DFT results

According to r²SCAN, the palladium lead fluoride PdPbF₆ in R3̄m has a formation energy from the elements of -1.95 eV atom⁻¹.

According to r²SCAN, digallium trisulfide (Ga₂S₃) in P2₁/c has a formation energy from the elements of -0.75 eV atom⁻¹. Experiment gives Ga2S3 (Cc) a formation enthalpy of -1.07 eV/atom (298 K).

According to r²SCAN, the nickel zinc aluminum boride Ni₅Zn₂AlB₂ in P4/mbm has a formation energy from the elements of -0.29 eV atom⁻¹.

According to r²SCAN+D3(BJ), CaF2 in Fm-3m (started as Immm) (remark: doubtful: it includes the strain energy of another functional's geometry) has a formation energy from the elements of -4.30 eV atom⁻¹. As measured, it has a formation enthalpy of -1228 kJ/mol (298 K).